r2SCAN meta-GGA run on AcAs2O6Tl3 (P-3m1) finished: main component V_zz of the EFG tensor at Ac = -1.04 ×10²¹ V/m², Ac-site field-gradient asymmetry parameter = 0.00, main component V_zz of the EFG tensor at As = -24.1 ×10²¹ V/m², As-site field-gradient asymmetry parameter = 0.00, absolute value of the nuclear quadrupole coupling constant of arsenic = 182 MHz, highest NQR transition frequency for As = 90.8 MHz
r2SCAN meta-GGA run on Li2TaVSe4 (P-6m2) finished: largest sphere-integrated spin magnetisation = 1.65 Bohr magnetons
r2SCAN meta-GGA run on wolframite-type MgWO4 (P2/c), at 300 K finished: median mean free path Λ of thermal energy carriers = 30 nm, median group velocity of heat-carrying phonons = 2.9 km s⁻¹, median phonon lifetime (heat-carrying modes) = 9.8 ps
HSE06 hybrid DFT run on β-silicon nitride (P6_3/m), Mg_Si–Mg_Si pair (remark: Mg_Si–Mg_Si(-4) may not be converged) finished: binding energy (positive if bound) for Mg_Si⁻² + Mg_Si⁻² ⇌ (Mg_Si–Mg_Si)⁻⁴ = -2.40 eV
r2SCAN meta-GGA run on Hf5N3Tl2 (R-3m), (01-12) face finished: surface energy σ = 1.50 J/m^2
r²SCAN and r²SCAN+rVV10 run on BBa2Cl17Zr6 (I4/m) finished: static ε_r = 8.8
r²SCAN+rVV10 with HSE06 band edges run on Fm-3m Al(100)/P-4m2 InGaP2(001) [zincblende (100)], fit 3 (remark: this method failed a lab check: a barrier's change between two metals on one substrate) finished: E_c − E_F at the interface = 0.906 eV, E_F − E_v at the interface = 0.875 eV
r2SCAN meta-GGA run on Fe5B2S (I4/mcm) finished: total magnetic moment per atom = 1.49 Bohr magnetons per atom
the study of adsorption in HSE06 (starting from r²SCAN's structures) run on GaHfRu (P-62m), (10-11) face finished: HSE06 adsorption energy of H = -1.148 eV
r2SCAN meta-GGA run on Ca2GaMnS5 (Cmc2_1) finished: m*_DOS (electrons) = 2.2 m_e, N_C (300 K) = 8.2e+19 cm⁻³, CB1–CB2 separation within the CBM spin channel = 0.28 eV, hole effective mass = 1.6 m_e, m_dh* = 3.8 m_e, VB effective density of states at 300 K = 1.8e+20 cm⁻³
HSE06 hybrid DFT run on O8PtS2Tl (C2/m) finished: theoretical VBM–CBM gap = 2.77 eV
r2SCAN meta-GGA run on Ge2Sc2Zn (P4/mbm) finished: avg. Im ε_inter for λ from 800 to 2500 nm = 25